Al3 Ga1 Sb4 (#25) by vdW-DF2 => volume of the unit cell 258.6 Å³, number of atoms in the cell 8, volume per atom 32.33 Å³
Ir1 Mg2 Ni1 O6 (#14) by DFT-r2SCAN => volume of the unit cell (Z = 2) 195.2 Å³
Nb1 W1 (#11) by DFT-PBE => volume of the unit cell (Z = 2) 67.60 Å³
Cu1 Pd1 Sn2 (#164) by DFT-r2SCAN => volume of the unit cell 77.31 Å³, number of formula units Z 1
Fe3Co8Ni2 (C2/m) by EAM (force field) => volume of the unit cell (Z = 2) 291.2 Å³
Nb1 S8 W3 (#187) by GFN1-xTB (tight binding) => volume of the unit cell 203.2 Å³, number of formula units Z 1
Ni1 Si2 Ti1 (#123) by PET-MAD-S 1.6 (machine-learned potential) => volume of the unit cell (Z = 1) 49.90 Å³
LiRhGa5 (P4/mmm) by DFT-r2SCAN => volume of the unit cell (7 atoms) 112.8 Å³, volume per atom 16.12 Å³
SnPbSeTe (Pmm2) by DFT-HSE06 => volume of the unit cell (4 atoms) 129.0 Å³
B4 La1 Nb1 (#191) by DFT-HSE06 => volume of the unit cell (Z = 1) 66.37 Å³
Au1 Ba1 Ca1 P1 (#216) by DFT-PBEsol => volume of the unit cell (Z = 4) 410.0 Å³
SbBiNAs (R3m) by DFT (LDA) => volume of the unit cell (hexagonal axes, Z = 3) 252.6 Å³
Pb1 S2 Sb2 Te2 (#166) by DFT (LDA) => volume of the unit cell (hexagonal axes, 21 atoms) 580.5 Å³, volume per atom 27.64 Å³
Ag1 Zn1 Zr1 (#129) by MACE-MPA-0 (machine-learned potential) => volume of the unit cell (6 atoms) 111.7 Å³
L12 ErPt3 by DFT-PBEsol => volume of the unit cell (Z = 1) 66.28 Å³
C1 N3 Zr4 (#65) by DFT-PBEsol => volume of the unit cell (16 atoms) 192.4 Å³